Simulation summary

According to DFT (LDA), HfO6Pb2Sr in #216 has a volume of 14.0 Å³/atom. According to DFT-r2SCAN, B6O18SnSr7 in #148 has a volume of 13.0 Å³/atom. At the DFT-r2SCAN level, Br6LaNaPb in #143 shows a volume of 29.2 Å³/atom. At the DFT-r2SCAN level, Ca3Ag2 in Immm shows a volume of 29.2 Å³/atom. At the MACE-MPA-0+D3(BJ) (machine-learned potential) level, Al2SnSi3O11 in P1 shows a volume of 13.7 Å³/atom. According to SG4, ordered W1.5Mo3.5Ta in #71 has a volume of 15.8 Å³/atom. According to DFT-r2SCAN, As2MnV in #164 has a volume of 16.7 Å³/atom. According to DFT-HSE06, Li4Hf2ZnIn5 in I4/mmm has a volume of 18.8 Å³/atom. At the SevenNet-l3i5 (machine-learned potential) level, C2Mo2Nb in #166 shows a volume of 12.2 Å³/atom. At the DFT-r2SCAN level, BiCsO2 in #15 shows a volume of 24.6 Å³/atom. At the r2SCAN+rVV10 level, GdBi7MnGe7Te20 in Cm shows a volume of 31.1 Å³/atom. At the r2SCAN+rVV10 level, ClGeTe in #2 shows a volume of 28.5 Å³/atom.